crystal  space group  system  functional  remark  result
Sn3Si  I-42d  -  r2SCAN meta-GGA  -  volumetric mass density 5.15 g/cm^3; ΔE vs. competing phases 89 meV/atom
Ag3Hg2In  No. 13  -  r2SCAN meta-GGA  -  current spin polarization P (majority minus minority) 0.00 %; smallest principal plasma frequency 6.84 eV; maximum directional plasma frequency ω_p,max 7.80 eV; ρλ figure of merit 11.7 10⁻¹⁶ Ω m²; ρλ figure of merit along the optimum axis 10.2 10⁻¹⁶ Ω m²; worst-axis ρλ product 13.0 10⁻¹⁶ Ω m²
LuY7O12  No. 24  for T = 600 K  r2SCAN meta-GGA  -  frequency below which phonons contribute 50% of κ_L 53 cm^-1; frequency below which phonons contribute 90% of κ_L 115 cm^-1
RbCoMnO4  No. 11  temperature: 300  r²SCAN+U  without scattering by spins  maximum directional κ_L at 300 K from the r2SCAN+U phonon Boltzmann transport equation 31.64 W/m·K; average κ_L at 300 K without isotope scattering (r2SCAN+U, phonon BTE) 21.14 W/m·K; κ_ph,a (300 K, r2SCAN+U BTE) 28.31 W/m·K; lattice contribution to the thermal conductivity along b at 300 K (Peierls–Boltzmann equation, r2SCAN with a Hubbard U correction) 31.64 W/m·K; r²SCAN+U Boltzmann transport lattice thermal conductivity κ_lat along [001] at 300 K 4.58 W/m·K